Simulation summary

intermetallic WPtAl [P4/nmm, no. 129] / PBEsol / volume of the unit cell (Z = 2) 90.50 Å³
potassium silver nickel fluoride KAgNi2F6 [P4/mmm, no. 123] / r²SCAN+U / unit-cell volume (10 atoms) 125.8 Å³ / volume per atom 12.58 Å³
lithium beryllium bromide LiBeBr3 [C2/m, no. 12] / r²SCAN+rVV10 / conventional cell volume (20 atoms) 450.4 Å³ / volume per atom 22.52 Å³
Na6WO4(O2)2 [P31m] / r2SCAN / cell volume 202.9 Å³ / number of formula units Z 1
AgAl2O3I [Cm] / r2SCAN / conventional cell volume 224.0 Å³ / number of formula units Z 2 / volume per atom 16.00 Å³
In2SeS [P-3m1, no. 164] / SevenNet-0+D3(BJ) (machine-learned potential) / unit cell volume (8 atoms) 223.9 Å³
K2BiSbTe4 [C2/m, no. 12] / PBEsol / unit cell volume 565.2 Å³ / number of atoms in the cell 16
In3GaPAs3 [Amm2, no. 38] / PET-OMat-S (machine-learned potential) / unit cell volume (16 atoms) 438.2 Å³
YBi2O4Cl [P4/mmm, no. 123] / PET-OMat-S (machine-learned potential) / unit cell volume (Z = 1) 138.0 Å³
intermetallic LuAu2In [Fm-3m, no. 225] / TM / volume of the conventional unit cell (Z = 4) 316.0 Å³
barium lanthanum gallium arsenide BaLa2Ga2As4 [Pc, no. 7] / r2SCAN / volume of the conventional unit cell 2007 Å³ / number of atoms in the cell 72
tantalum tungsten titanium carbide TaWTi3C5 [R3m, no. 160] / r2SCAN / unit cell volume (hexagonal axes) 312.1 Å³ / number of atoms in the cell 30 / volume per atom 10.40 Å³
Ni3Si [Fm-3m] / LDA / cell volume (16 atoms) 162.4 Å³ / volume per atom 10.15 Å³
lead rhodium fluoride PbRhF6 [R-3, no. 148] / SevenNet-l3i5 (machine-learned potential) / unit cell volume (hexagonal axes) 398.0 Å³ / number of atoms in the cell 24
SbAsP6 [R3] / PBEsol / unit cell volume (hexagonal axes, Z = 3) 495.2 Å³ / volume per atom 20.63 Å³
Ag2CuAl5 [Cmmm] / PBEsol / volume of the unit cell (Z = 2) 249.4 Å³
Ga2SeS [P-3m1, no. 164] / PBE+D3(BJ) / cell volume (8 atoms) 183.6 Å³
NaLa(O2)2 [I-42d, no. 122] / r2SCAN / volume of the unit cell (24 atoms) 362.6 Å³ / volume per atom 15.11 Å³
Ga4PAs2Sb [I-4, no. 82] / SevenNet-0 (machine-learned potential) / unit cell volume (16 atoms) 386.8 Å³ / volume per atom 24.18 Å³
tungsten molybdenum sulfide W3MoS8 [P-6m2, no. 187] / PBE+D3(BJ) / cell volume V 208.5 Å³ / number of formula units Z 1
SrAg2GeS4 [I-42m, no. 121] / r2SCAN / unit-cell volume (Z = 2) 361.0 Å³
Cd2HgZnTe4 [P-4m2] / Stillinger-Weber (force field) / cell volume V 259.2 Å³ / number of formula units Z 1 / volume per atom 32.41 Å³
rock-salt CrN [Fm-3m] / PBE (remark: not the ground state) / cell volume 71.48 Å³ / number of atoms in the cell 8
zirconium tungsten carbide ZrWC [P3m1, no. 156] / PET-OMAD-S (machine-learned potential) / cell volume V (3 atoms) 42.16 Å³ / volume per atom 14.05 Å³
intermetallic Pd12AgBi3 [P4/mmm, no. 123] / r2SCAN / volume of the conventional unit cell 268.6 Å³ / number of formula units Z 1
calcium aluminum carbide CaAl2C2 [P-3m1, no. 164] / OFR2 / unit-cell volume (Z = 1) 64.61 Å³
strontium cadmium tungsten oxide Sr2CdWO6 [P21/c, no. 14] / r2SCAN / conventional cell volume (20 atoms) 273.2 Å³
silver manganese oxide Ag2MnO2 [C2/m, no. 12] / r²SCAN+rVV10 / volume of the unit cell 129.8 Å³ / number of atoms in the cell 10
lead zirconate [Amm2, no. 38] / MACE-MPA-0 (machine-learned potential) / unit-cell volume (10 atoms) 152.6 Å³
VSBr [P-3m1, no. 164] / r²SCAN+rVV10 / unit cell volume (Z = 2) 131.9 Å³
magnesium zinc palladium fluoride MgZnPdF6 [P-31c, no. 163] / r2SCAN / unit cell volume 215.8 Å³ / number of atoms in the cell 18
niobium ditelluride [P63/mmc, no. 194] / r²SCAN+rVV10 / conventional cell volume (6 atoms) 166.9 Å³ / volume per atom 27.81 Å³